First-principles data

1. PbAl2ZrO6 [P4/mmm]: r2SCAN volume of the conventional unit cell 101.7 Å³, number of atoms in the cell 10
2. Cs4CdPb3Br12 [Im-3m]: r2SCAN volume of the conventional unit cell (Z = 2) 1594 Å³